We ran DD-RSH-CAM on O-site N in SrTiSiO5 (C2/c) (8f site at (0.19, 0.43, 0.9)) (remark: further charges may be stable) and found that its (+2/+3) charge transition level above the VBM is 2.30 eV, its (+2/+3) charge transition level below the CBM is 3.85 eV, its (-1/+2) charge transition level above the VBM is 3.28 eV and its (-1/+2) charge transition level below the CBM is 2.87 eV.
We ran r2SCAN+D3(BJ) on InAl5PAs5 (P3m1) and found that its CBM effective mass is 0.42 m₀.
When the Ca–Ga exchange defect in CaGa2O4 (P21/c) (charge: 0) is calculated with r²SCAN (remark: ends as another defect, in which an exchanged atom lies far from the site that it was given), the formation energy of a pair of neighbouring anti-site defects is 2.81 eV.
When Ca2CuZn3Ge4 (P-4m2) is calculated with r²SCAN, the product of resistivity and electron mean free path along the least favourable axis is 55.5 ×10⁻¹⁶ Ω m².
When the BiAl0.25Ga0.75O3/KTa0.75Nb0.25O3 heterojunction on SrTiO3(001) is calculated with a dielectric-dependent hybrid + SOC, the valence band offset of BiAl0.25Ga0.75O3 with respect to KTa0.75Nb0.25O3 is 0.907 eV, the calculated band gap Eg of BiAl0.25Ga0.75O3 is 3.01 eV and the calculated band gap Eg of KTa0.75Nb0.25O3 is 3.55 eV.
We ran r²SCAN on Ti5TaCo6 (Immm) and found that its total magnetic moment per atom is 0.53 μB/atom.
We ran r2SCAN+rVV10 and r2SCAN on WOBr4 (I4) and found that its strongest IR peak position is 734 cm^-1, its absolute infrared intensity of the most intense band is 2790 km/mol, its total infrared absorption intensity is 3671 km/mol and its highest LO frequency of the IR-active modes is 841 cm^-1.
When negative charge carriers (e⁻) in LaTa3O9 (C2/m) is calculated with r2SCAN + SOC, the Seebeck coefficient at 900 K and a carrier concentration of 1e+18 cm⁻³ is -651 uV/K, the Seebeck coefficient at 900 K and a carrier concentration of 1e+19 cm⁻³ is -453 uV/K, the Seebeck coefficient at 900 K and a carrier concentration of 1e+20 cm⁻³ is -257 uV/K and the Seebeck coefficient at 900 K and a carrier concentration of 1e+21 cm⁻³ is -85 uV/K.